First-principles data

crystal  method  remark  result
Ti2AlN(0001) grown on NbAs(101)  r²SCAN+rVV10  -  interfacial work of separation 4.00 J/m²; shortest distance across the interface 2.38 Å; contact potential difference (CPD) 0.44 eV
tetragonal HfO2(101) grown on Al2TiO5(010)  r²SCAN+rVV10  -  interfacial work of separation 1.85 J/m²; shortest distance across the interface 1.83 Å; dipole potential step across the interface -0.70 eV
Cu(001) on LaAlO3(11−20) (rhombohedral perovskite structure)  r²SCAN+rVV10  this method failed a lab check: a work of adhesion's change between two substrates  interfacial work of separation 1.20 J/m²; interfacial work of adhesion (bounded above by 2γ of the metal) 1.20 J/m²; wetting angle 114 °
SmSF(001) grown on hexagonal Si3N4(10-10)  r²SCAN+rVV10  -  interfacial work of separation 1.37 J/m²; shortest distance across the interface 2.19 Å; dipole potential step across the interface 0.28 eV